DFT results

Ba3MoO6 (R-3), holes
functional: r2SCAN + spin-orbit coupling
remark: The holes are so heavy that they may hop rather than move in bands, which the calculation assumes
(S²σ/τ)_max at room temperature: 9.0 ×10¹⁰ W/(m K² s)
(S²σ/τ)_max at T = 600 K: 13 ×10¹⁰ W/(m K² s)
(S²σ/τ)_max at T = 900 K: 15 ×10¹⁰ W/(m K² s)

La<sub>2</sub>YSbO<sub>7</sub> (Imma), electron transport
functional: r2SCAN + spin-orbit coupling
(S²σ/τ)_max at room temperature: 3.0 ×10¹⁰ W/(m K² s)
(S²σ/τ)_max at T = 600 K: 7.9 ×10¹⁰ W/(m K² s)
(S²σ/τ)_max at T = 900 K: 13 ×10¹⁰ W/(m K² s)

Zn<sub>2</sub>Ge<sub>3</sub>O<sub>8</sub> (C2/m), hole-type charge carriers
functional: r2SCAN + spin-orbit coupling
(S²σ/τ)_max at room temperature: 12 ×10¹⁰ W/(m K² s)
(S²σ/τ)_max at T = 600 K: 22 ×10¹⁰ W/(m K² s)
(S²σ/τ)_max at T = 900 K: 27 ×10¹⁰ W/(m K² s)

α-Ge, electron transport
functional: r2SCAN + spin-orbit coupling
remark: The undoped crystal's own electrons and holes change the coefficient by 10 μV/K or more up to 10¹⁸ per cm³ at 600 K and up to 10¹⁹ at 900 K, and the second set's often at heavier doping and lower temperature too. Those values hang on the gap, and on giving electrons and holes the same relaxation time. r2SCAN usually makes a gap too narrow. HSE06 gives these bands a gap of 0.69 eV
(S²σ/τ)_max at room temperature: 14 ×10¹⁰ W/(m K² s)
(S²σ/τ)_max at T = 600 K: 52 ×10¹⁰ W/(m K² s)
(S²σ/τ)_max at T = 900 K: 110 ×10¹⁰ W/(m K² s)

half-Heusler YPdSb, hole-type charge carriers
functional: r2SCAN + spin-orbit coupling
remark: The undoped crystal's own electrons and holes change the coefficient by 10 μV/K or more up to 10¹⁸ per cm³ at 300 K, up to 10¹⁹ at 600 K and up to 10²⁰ at 900 K, and the second set's often at heavier doping and lower temperature too. Those values hang on the gap, and on giving electrons and holes the same relaxation time. HSE06 gives these bands a gap of 0.34 eV
(S²σ/τ)_max at room temperature: 4.3 ×10¹⁰ W/(m K² s)
(S²σ/τ)_max at T = 600 K: 15 ×10¹⁰ W/(m K² s)
(S²σ/τ)_max at T = 900 K: 30 ×10¹⁰ W/(m K² s)

half-Heusler TiIrSb, hole-type charge carriers
functional: r2SCAN + spin-orbit coupling
remark: The undoped crystal's own electrons and holes change the coefficient by 10 μV/K or more up to 10¹⁹ per cm³ at 900 K, and the second set's often at heavier doping and lower temperature too. Those values hang on the gap, and on giving electrons and holes the same relaxation time. HSE06 gives these bands a gap of 1.59 eV
(S²σ/τ)_max at room temperature: 9.8 ×10¹⁰ W/(m K² s)
(S²σ/τ)_max at T = 600 K: 37 ×10¹⁰ W/(m K² s)
(S²σ/τ)_max at T = 900 K: 71 ×10¹⁰ W/(m K² s)

elpasolite Cs2NaYBr6 (Fm-3m), electrons
functional: HSE06 + spin-orbit coupling
(S²σ/τ)_max at room temperature: 18 ×10¹⁰ W/(m K² s)
(S²σ/τ)_max at T = 600 K: 31 ×10¹⁰ W/(m K² s)
(S²σ/τ)_max at T = 900 K: 36 ×10¹⁰ W/(m K² s)

Na<sub>2</sub>Sn(C<sub>2</sub>O<sub>4</sub>)<sub>2</sub> (C2/c), hole-type charge carriers
functional: r2SCAN + spin-orbit coupling
(S²σ/τ)_max at room temperature: 13 ×10¹⁰ W/(m K² s)
(S²σ/τ)_max at T = 600 K: 15 ×10¹⁰ W/(m K² s)
(S²σ/τ)_max at T = 900 K: 13 ×10¹⁰ W/(m K² s)

CaC2O4 (Pmna), holes
functional: HSE06 + spin-orbit coupling
remark: The holes are so heavy that they may hop rather than move in bands, which the calculation assumes
(S²σ/τ)_max at room temperature: 5.1 ×10¹⁰ W/(m K² s)
(S²σ/τ)_max at T = 600 K: 3.9 ×10¹⁰ W/(m K² s)
(S²σ/τ)_max at T = 900 K: 3.3 ×10¹⁰ W/(m K² s)

Rb2NaBiF6 (Fm-3m), electrons
functional: r2SCAN + spin-orbit coupling
(S²σ/τ)_max at room temperature: 8.0 ×10¹⁰ W/(m K² s)
(S²σ/τ)_max at T = 600 K: 12 ×10¹⁰ W/(m K² s)
(S²σ/τ)_max at T = 900 K: 11 ×10¹⁰ W/(m K² s)

AgGa(SO<sub>4</sub>)<sub>2</sub> (C2/m), hole-type charge carriers
functional: HSE06 + spin-orbit coupling
remark: The holes are so heavy that they may hop rather than move in bands, which the calculation assumes
(S²σ/τ)_max at room temperature: 14 ×10¹⁰ W/(m K² s)
(S²σ/τ)_max at T = 600 K: 14 ×10¹⁰ W/(m K² s)
(S²σ/τ)_max at T = 900 K: 13 ×10¹⁰ W/(m K² s)

CsSi(P<sub>2</sub>O<sub>7</sub>)F (P2<sub>1</sub>), hole-type charge carriers
functional: r2SCAN + spin-orbit coupling
remark: The holes are so heavy that they may hop rather than move in bands, which the calculation assumes
(S²σ/τ)_max at room temperature: 8.9 ×10¹⁰ W/(m K² s)
(S²σ/τ)_max at T = 600 K: 12 ×10¹⁰ W/(m K² s)
(S²σ/τ)_max at T = 900 K: 12 ×10¹⁰ W/(m K² s)

Ba<sub>2</sub>Si<sub>5</sub>N<sub>8</sub> (Pmn2<sub>1</sub>), hole-type charge carriers
functional: r2SCAN + spin-orbit coupling
(S²σ/τ)_max at room temperature: 18 ×10¹⁰ W/(m K² s)
(S²σ/τ)_max at T = 600 K: 25 ×10¹⁰ W/(m K² s)
(S²σ/τ)_max at T = 900 K: 27 ×10¹⁰ W/(m K² s)

NaCa2Si3O8(OH) (P-1), electrons
functional: r2SCAN + spin-orbit coupling
(S²σ/τ)_max at room temperature: 2.9 ×10¹⁰ W/(m K² s)
(S²σ/τ)_max at T = 600 K: 8.0 ×10¹⁰ W/(m K² s)
(S²σ/τ)_max at T = 900 K: 14 ×10¹⁰ W/(m K² s)

SrMg<sub>2</sub>O<sub>3</sub> (Immm), electron transport
functional: r2SCAN + spin-orbit coupling
maximum S²σ/τ at room temperature for abs(S) ≥ 100 μV/K: 2.7 ×10¹⁰ W/(m K² s)
maximum S²σ/τ at 600 K for abs(S) ≥ 100 μV/K: 8.8 ×10¹⁰ W/(m K² s)
maximum S²σ/τ at 900 K for abs(S) ≥ 100 μV/K: 22 ×10¹⁰ W/(m K² s)

PdSe (P42/m), electrons
functional: HSE06 + spin-orbit coupling
maximum S²σ/τ at 600 K for abs(S) ≥ 100 μV/K: 6.9 ×10¹⁰ W/(m K² s)
maximum S²σ/τ at 900 K for abs(S) ≥ 100 μV/K: 13 ×10¹⁰ W/(m K² s)

La6Ge3S14 (P3), holes
functional: HSE06 + spin-orbit coupling
(S²σ/τ)_max at room temperature: 5.7 ×10¹⁰ W/(m K² s)
(S²σ/τ)_max at T = 600 K: 6.4 ×10¹⁰ W/(m K² s)
(S²σ/τ)_max at T = 900 K: 5.6 ×10¹⁰ W/(m K² s)

Ga2SnO4 (Ama2), holes
functional: r2SCAN + spin-orbit coupling
(S²σ/τ)_max at room temperature: 18 ×10¹⁰ W/(m K² s)
(S²σ/τ)_max at T = 600 K: 24 ×10¹⁰ W/(m K² s)
(S²σ/τ)_max at T = 900 K: 26 ×10¹⁰ W/(m K² s)

Zn<sub>2</sub>VO<sub>3</sub>(PO<sub>4</sub>) (Cm), hole-type charge carriers
functional: r2SCAN + spin-orbit coupling
(S²σ/τ)_max at room temperature: 6.6 ×10¹⁰ W/(m K² s)
(S²σ/τ)_max at T = 600 K: 15 ×10¹⁰ W/(m K² s)
(S²σ/τ)_max at T = 900 K: 22 ×10¹⁰ W/(m K² s)

PdPt3Se8 (R-3m), electrons
functional: HSE06 + spin-orbit coupling
(S²σ/τ)_max at room temperature: 6.1 ×10¹⁰ W/(m K² s)
(S²σ/τ)_max at T = 600 K: 16 ×10¹⁰ W/(m K² s)
(S²σ/τ)_max at T = 900 K: 29 ×10¹⁰ W/(m K² s)

PbFCl-type NdSeF, hole-type charge carriers
functional: DFT-HSE06
(S²σ/τ)_max at room temperature: 15 ×10¹⁰ W/(m K² s)
(S²σ/τ)_max at T = 600 K: 31 ×10¹⁰ W/(m K² s)
(S²σ/τ)_max at T = 900 K: 45 ×10¹⁰ W/(m K² s)

BiAlO<sub>3</sub> (Pmc2<sub>1</sub>), hole-type charge carriers
functional: r2SCAN + spin-orbit coupling
maximum S²σ/τ at room temperature for abs(S) ≥ 100 μV/K: 3.5 ×10¹⁰ W/(m K² s)

Ga<sub>4</sub>As<sub>3</sub>P (P-43m), hole-type charge carriers
functional: HSE06 + spin-orbit coupling
maximum S²σ/τ at room temperature for abs(S) ≥ 100 μV/K: 6.4 ×10¹⁰ W/(m K² s)
maximum S²σ/τ at 600 K for abs(S) ≥ 100 μV/K: 29 ×10¹⁰ W/(m K² s)

GaMoO<sub>4</sub>F (P4/nmm), hole-type charge carriers
functional: HSE06 + spin-orbit coupling
maximum S²σ/τ at room temperature for abs(S) ≥ 100 μV/K: 6.4 ×10¹⁰ W/(m K² s)